DFT results

Calculations on tetragonal ThCoSbAs (P4/nmm, No. 129) with DFT-PBE yield a volume of the unit cell (8 atoms) of 172.4 Å³. With DFT-PBE, we obtain for orthorhombic Zn3Ge3P4I4 (Imm2, No. 44) a volume of the unit cell of 748.4 Å³ and a number of formula units Z of 2. With BEEF-vdW, we obtain for tetragonal MgTi2Ir3 (P4/mmm, No. 123) a volume of the unit cell (Z = 1) of 92.12 Å³ and a volume per atom of 15.35 Å³. With r²SCAN+U, we obtain for trigonal ZnCoF6 (P-31c, No. 163) a volume of the unit cell of 176.2 Å³ and a number of formula units Z of 2. With PET-MAD-S 1.6 (machine-learned potential), we obtain for Ge-IV a volume of the unit cell of 339.2 Å³ and a number of atoms in the cell of 16. With r²SCAN+rVV10, we obtain for Ba2AuSi (R3m) a volume of the unit cell (hexagonal axes) of 463.0 Å³ and a number of atoms in the cell of 12. Calculations on rhombohedral Au3TaSeTe3 (R3m, No. 160) with r²SCAN+D3(BJ) yield a volume of the unit cell (hexagonal axes) of 702.5 Å³ and a number of formula units Z of 3. Calculations on Heusler Co2MnSi (Fm-3m) with DFT-r2SCAN yield a volume of the unit cell (16 atoms) of 173.9 Å³ and a volume per atom of 10.87 Å³. With SevenNet-l3i5 (machine-learned potential), we obtain for monoclinic TiTa2W2Cr (C2/m, No. 12) a volume of the unit cell (12 atoms) of 196.6 Å³. With PET-OMat-S (machine-learned potential), we obtain for Ni2InSn3 (P42/mcm) a volume of the unit cell of 245.1 Å³, a number of atoms in the cell of 12 and a volume per atom of 20.42 Å³. Calculations on Cs2TiBrICl4 (I4mm) with DFT (LDA) yield a volume of the unit cell (18 atoms) of 526.2 Å³. With SevenNet-l3i5 (machine-learned potential), we obtain for trigonal HgZn5Se4Te2 (P31m, No. 157) a volume of the unit cell (12 atoms) of 320.3 Å³. With r²SCAN+rVV10, we obtain for SnPt4S7Se3 (P3m1) a volume of the unit cell of 304.2 Å³ and a number of atoms in the cell of 15. With PET-MAD-S 1.6+D3(BJ) (machine-learned potential), we obtain for rhombohedral ZnInAsSe (R3m, No. 160) a volume of the unit cell (hexagonal axes) of 304.6 Å³ and a number of formula units Z of 3. Calculations on ThSnN (P4/nmm) with DFT-r2SCAN yield a volume of the unit cell of 139.4 Å³ and a number of atoms in the cell of 6. With MEAM (force field), we obtain for tetragonal Co2FeNi3 (P4/mmm, No. 123) a volume of the unit cell of 67.15 Å³ and a number of formula units Z of 1.